First-principles data

rVV10 run on rhombohedral Ge4CuSSe4 (#160) finished: density of states N(E) averaged over approximately EF ± 0.2 eV = 0.334 states/eV per atom
r2SCAN+SOC run on monoclinic Bi2ZnPtO6 (#14) finished: energy separation of the spin-split valence bands = 0.00 meV, valence-band linear Rashba/Dresselhaus spin-splitting coefficient = 0.00 eV Å, CB spin splitting = 0.00 meV, conduction-band spin-splitting constant α = 0.00 eV Å
r2SCAN+rVV10 run on orthorhombic Ag2AsSe2S (#36) finished: ε2^inter(3 eV) = 8.2, ε2^inter(5 eV) = 5.8
DFT-r2SCAN run on hexagonal Sc3Ru3AsP2 (#189) finished: modulus of rigidity (G) = 100 GPa, elastic modulus = 254 GPa, Poisson's ratio ν = 0.27, mass per unit volume = 6.91 g/cm3, bulk modulus B = 182 GPa, universal anisotropy factor AU = 0.03
r2SCAN+SOC run on orthorhombic ZrRhP (#62) (remark: The undoped crystal's own electrons and holes change the coefficient by 10 μV/K or more up to 10²¹ per cm³ at 300 K, up to 10²¹ at 600 K and up to 10²¹ at 900 K, and the second set's often at heavier doping and lower temperature too. Those values, of which some even have their sign reversed, hang on the overlap, and on giving electrons and holes the same relaxation time. r2SCAN can close a real gap. HSE06 gives these bands no gap) finished: intrinsic electrical conductivity in the a direction divided by the relaxation time at 300 K = 18 ×10¹⁸ per Ω m s, intrinsic electrical conductivity in the a direction divided by the relaxation time at 600 K = 25 ×10¹⁸ per Ω m s, intrinsic electrical conductivity in the a direction divided by the relaxation time at 900 K = 32 ×10¹⁸ per Ω m s, σb/τ (undoped, 300 K) = 17 ×10¹⁸ per Ω m s, σb/τ (undoped, 600 K) = 25 ×10¹⁸ per Ω m s, σb/τ (undoped, 900 K) = 36 ×10¹⁸ per Ω m s
r2SCAN+rVV10 run on triclinic ZnGa2TeSe3 (#1) finished: me* = 0.18 mₑ
DFT-r2SCAN run on argutite (germanium dioxide), Al_{Ge}-Al_{Ge} complex finished: minimum computed energy of the pair at 4.41 Å relative to the pair at its shortest separation (total charge -2) = -0.16 eV
r2SCAN+rVV10 run on AuZn(110) covered by AlTi4N3(0001), fit 3 finished: ideal work of separation = 4.07 J m⁻², shortest nearest-neighbor distance across the interface = 2.62 Å, work function difference (AlTi4N3 minus AuZn) = -0.0175 eV
DFT-r2SCAN run on tetragonal TiCr2Ni9 (#123) (remark: metallic, and in good metals electrons carry most of the heat) finished: B/G = 2.06, speed of sound (longitudinal) = 6.25 km s⁻¹, shear-wave speed cs = 3.40 km s⁻¹, Debye-averaged speed of sound = 3.79 km s⁻¹, Debye characteristic temperature = 505 K, κL,min = 1.5 W m-1 K-1
DFT-r2SCAN run on Pb2As3O6Br (P21/m) finished: ωLO,max = 784 cm^-1
DFT-r2SCAN run on tetragonal Sr2PdAu4Ga3 (#115) finished: mean Bader charge on strontium atoms = 1.45 e, mean Bader charge on palladium atoms = -0.36 e, mean Bader charge on gold atoms = -0.92 e, mean Bader charge on gallium atoms = 0.38 e
DFT-r2SCAN run on cubic RhIn (#198) finished: E_form = -0.4 eV per atom
DFT-r2SCAN run on tetragonal YPdAuSi2 (#119) finished: resistivity ρa at T = 300 K = 17 μΩ-cm, ρ (I ∥ c) at 300 K = 8.9 μΩ-cm
DFT-r2SCAN run on tetragonal LaIrCuGa2 (#129) finished: modulus of rigidity (G) = 51.1 GPa, elastic modulus = 132 GPa, Poisson's ratio ν = 0.29, mass per unit volume = 9.57 g/cm3, bulk modulus B = 107 GPa, universal anisotropy factor AU = 0.22
DFT-HSE06 run on a-Sr20Ti20O60, holes trapped by the film itself, avg. over sites (remark: this method missed its lab check; a learned potential made the glass) finished: vertical CTL (+1 → 0) vs. VBM = 2.74 eV, Ec − E_vert(+1→0) = 2.06 eV
HSE06+SOC run on filled skutterudite ThRu4P12, conduction electrons finished: thermopower at 600 K for a doping level of 1e+18 cm⁻³ = 75 μV K⁻¹, thermopower at 600 K for a doping level of 1e+19 cm⁻³ = -398 μV K⁻¹, thermopower at 600 K for a doping level of 1e+20 cm⁻³ = -370 μV K⁻¹, thermopower at 600 K for a doping level of 1e+21 cm⁻³ = -177 μV K⁻¹
DFT-r2SCAN run on cubic Ti3Re (#225) finished: E_form = -0.2 eV per atom
r2SCAN+rVV10 run on monoclinic ZnIn2SeS3 (#10) finished: nearest-neighbour bond length d(Zn–S) = 2.33 Å, nearest-neighbour bond length d(Zn–Se) = 2.42 Å, nearest-neighbour bond length d(In–S) = 2.45 Å
PET-OMAD-S (machine-learned potential) run on TlPO4 (Cmcm) finished: Hill shear modulus = 31.27 GPa, Young's modulus (Voigt–Reuss–Hill average) = 81.46 GPa, νH = 0.303, longitudinal sound speed in the polycrystalline material = 4.203 km s⁻¹, polycrystalline transverse sound velocity = 2.236 km s⁻¹, θD from elastic constants = 314.4 K
r2SCAN+rVV10 run on SrMg2Sb2(0001) covered by Zr5Ge3(0001) finished: shortest nearest-neighbor distance across the interface = 2.66 Å, interface dipole barrier = 0.14 eV
DFT-HSE06 run on (001) triclinic Ho2Cu(SO4)2(TeO3)2 surface (#2), outermost layer Ho, subsurface O, from the bulk band edges (remark: 4f levels left out) finished: E_vac − E_CBM = 3.9 eV
r2SCAN+U run on Cu2MnAsO6 (P1) finished: calculated Eg = 0.1 eV
r2SCAN+rVV10 run on amorphous Si oxynitride with 90% N (remark: a learned potential made the glass) finished: dens. = 3.01 g/cm3
DFT-PBE run on monoclinic CuHg(SeO3)2 (#14) (remark: it relaxed far from the starting structure) finished: lattice constant a = 7.520 Å, lattice parameter b = 11.925 Å, c-axis lattice parameter = 8.041 Å, β = 98.62 degrees